Computed values

Formula & Space group & Theory & Ag–Au nearest-neighbor distance [Å] & Au–Sn nearest-neighbor distance [Å] \\
\hline
AgAuSn & R-3m & r2SCAN & 2.71 & 2.89 \\